HSE06 gives Rb3RhClF5 (No. 8) a unit cell volume of 504.7 Å³ and a number of formula units Z of 2.
optB88-vdW gives Au3SnSb2 (No. 69) a unit cell volume (Z = 4) of 587.2 Å³ and a volume per atom of 24.47 Å³.
PBE predicts that NbP (Fdd2) has a unit cell volume (16 atoms) of 256.0 Å³ and a volume per atom of 16.00 Å³.
SevenNet-0 (machine-learned potential) predicts that MnBi (P63/mmc) has a unit cell volume of 92.75 Å³ and a number of formula units Z of 2.
BLYP predicts that YCd5 (No. 216) has a unit cell volume of 630.0 Å³ and a number of formula units Z of 4.
PBE gives V2O3 (R-3m) a unit cell volume (hexagonal axes) of 285.8 Å³ and a number of formula units Z of 3.
PBEsol predicts that face-centered cubic Zr has a unit cell volume (4 atoms) of 88.98 Å³ and a volume per atom of 22.25 Å³.
PBEsol predicts that CdZn2SeTe2 (No. 44) has a unit cell volume of 334.5 Å³ and a number of formula units Z of 2.
PBEsol predicts that MgSc2MnO6 (No. 148) has a unit cell volume (hexagonal axes) of 313.6 Å³ and a number of formula units Z of 3.
LDA predicts that Ga4N3P (P3m1) has a unit cell volume (Z = 1) of 104.7 Å³.
BEEF-vdW gives Pb3Bi(PO4)3 (No. 9) a unit cell volume (76 atoms) of 1196 Å³.
r2SCAN gives Ce2HfN3 (No. 164) a unit cell volume of 86.10 Å³ and a number of formula units Z of 1.
PBE gives Fe4NiBi2 (I4/mcm) a unit cell volume of 472.9 Å³ and a number of formula units Z of 4.
r2SCANh predicts that Cs4MgAs2 (R-3m) has a unit cell volume (hexagonal axes, 21 atoms) of 1029 Å³.
r2SCAN+D4 gives BAsO3 (No. 161) a unit cell volume (hexagonal axes) of 393.9 Å³ and a number of atoms in the cell of 30.
r2SCAN+rVV10 predicts that Cs3VTe4 (No. 62) has a unit cell volume (Z = 4) of 1407 Å³.
PBEsol gives V2Re2C3 (No. 12) a unit cell volume of 140.1 Å³ and a number of formula units Z of 2.
HSE06 predicts that In3B2P4Sb (No. 160) has a unit cell volume (hexagonal axes) of 610.0 Å³ and a number of formula units Z of 3.
MACE-MPA-0 (machine-learned potential) predicts that Bi8O8Te3S (No. 123) has a unit cell volume (20 atoms) of 398.5 Å³ and a volume per atom of 19.93 Å³.
vdW-DF3-opt1 predicts that Ti3RhZn2 (No. 99) has a unit cell volume (Z = 1) of 89.49 Å³.
r2SCAN predicts that Cu3FeSe4 (No. 215) has a unit cell volume (Z = 1) of 168.9 Å³.
PBEsol predicts that Ti3PdNi2 (No. 123) has a unit cell volume (6 atoms) of 81.93 Å³ and a volume per atom of 13.65 Å³.
PET-MAD-S 1.6 (machine-learned potential) gives Rh3Zn2Sb (P-3m1) a unit cell volume (6 atoms) of 86.68 Å³.
PBEsol predicts that Ca2TiSiSe2O12 (No. 5) has a unit cell volume of 414.9 Å³ and a number of formula units Z of 2.